Crystal & Symmetry & Case & Functional & Electron work function [eV] & expt. \\
\hline
Ca2AgGaN & No. 11 & (001) facet, slab thickness = 14.7 Å & DFT-r2SCAN & 2.45 & - \\
Sc6CN2 & C2/m & (100) surface, 20.6 Å film & DFT-PBEsol & 2.84 & - \\
Hf2Nb2C3 & No. 12 & (100) facet, terminated by a half layer of C, with Hf beneath & DFT-r2SCAN & 5.03 & - \\
SrCa3Cu & P21/m & (100) surface, ending in Sr over Ca & DFT-r2SCAN & 2.78 & - \\
Ag3BiCd2O6 & No. 12 & (001) facet, terminated by a half layer of Ag, with 3 O beneath & DFT-r2SCAN & 4.66 & - \\
Pd2Si & No. 129 & (001) facet, Pd-terminated, with Si beneath & DFT-r2SCAN & 4.44 & Pd2Si (P-62m): work function = 5.1 eV \\
V5Te8 & No. 12 & (20-1) facet, terminated by a half layer of V, with Te beneath & r²SCAN+rVV10 & 4.62 & - \\
Fe3Ir8 & C2/m & (112) surface & DFT-r2SCAN & 5.02 & - \\
NaTa6C6 & No. 139 & (001) facet & DFT-r2SCAN & 2.64 & - \\
Hf5NbRh4 & No. 123 & (110) facet, slab thickness = 9.3 Å & DFT-r2SCAN & 4.09 & - \\
Fe4AlSi3 & No. 123 & (112) facet, nonmagnetic calculation & DFT-r2SCAN & 4.86 & - \\
BaPd & No. 63 & (001) facet, terminated by a half layer of BaPd, with BaPd beneath & DFT-r2SCAN & 2.63 & - \\
Y2Co17 & No. 166 & (11-20) facet, Y2Co5-terminated, with 2 Co beneath & DFT-r2SCAN & 3.71 & - \\
BaPdSi3 & I4mm & (001) surface, ending in Pd over 2 Si & DFT-r2SCAN & 4.69 & - \\
PdTi2O6 & Cmmm & (010) surface & DFT-r2SCAN & 7.12 & - \\
InAl8 & No. 139 & (100) facet, slab thickness = 4.4 Å & MS1 & 4.29 & - \\